DFT results

monoclinic Cs8MoAs14S4 in C2 by r2SCAN+rVV10 => unit cell volume 2067 Å³, number of atoms in the cell 54, volume per atom 38.28 Å³
tetragonal Tl4TeO5 in P4_1 by r2SCAN+rVV10 => conventional cell volume (Z = 4) 722.0 Å³, volume per atom 18.05 Å³
monoclinic aluminum triiodide in P2_1/c by optB88-vdW => unit-cell volume 657.8 Å³, number of formula units Z 4, volume per atom 41.11 Å³
In2Ga3N2As3 in Imm2 by HSEsol => conventional cell volume 379.5 Å³, number of atoms in the cell 20
tetragonal NbSbO5 in P4/nmm by PBEsol => unit cell volume 197.3 Å³, number of formula units Z 2
Ba2AuSb in Amm2 by PBEsol => unit cell volume (Z = 2) 280.3 Å³
tetragonal TbCr2Si2 in I4/mmm by r²SCAN => volume of the conventional unit cell (10 atoms) 170.0 Å³
orthorhombic Cs2TlTaS4 in Cmc2_1 by r²SCAN => unit-cell volume (32 atoms) 1109 Å³